Simulation summary

According to r2SCAN meta-GGA, Sc6Ni2Ag (space group Immm) has a magnetic moment of 0.00 μB per formula unit.
According to r2SCAN meta-GGA, Zr6Ti2Re (space group R-3) has a magnetic moment per formula unit of 0.00 μB.
At the r2SCAN meta-GGA level, MnGa₄ intermetallic (space group Im-3m) shows a net magnetic moment of 0.00 μB/formula unit.
At the r2SCAN meta-GGA level, HoIn₃ intermetallic (space group Pm-3m) (remark: 4f moments left out) shows a magnetic moment of 0.00 μB per formula unit.
According to r2SCAN meta-GGA, FeHf₂ZrN₅ (iron hafnium zirconium nitride) (space group Cm) has a net moment of 0.06 μB/formula unit.
At the r2SCAN meta-GGA level, CaPdGe₂ (calcium palladium germanide) (space group Cmcm) shows a net magnetic moment of 0.00 μB per formula unit.
At the r2SCAN meta-GGA level, ThCo₂Ga₃ intermetallic (space group P6/mmm) shows a magnetic moment of 0.00 μB/formula unit.
According to GGA-PBEsol, Ti₃CN (space group R3m) has a total magnetic moment of 0.24 μB per formula unit.
According to GGA-PBE, thortveitite-type Mg₂As₂O₇ has a magnetic moment per formula unit of 0.00 μB.
According to r2SCAN meta-GGA, Sc₃WO₇ (scandium tungsten oxide) (space group C222₁) has a total magnetic moment of 0.00 μB/formula unit.
At the r2SCAN+rVV10 level, fluorite-type PbF₂ shows a total spin moment of 0.00 μB/formula unit.
According to r2SCAN meta-GGA, Ba2Pt3Ga5 (space group Ibam) has a magnetic moment of 0.00 μB per formula unit.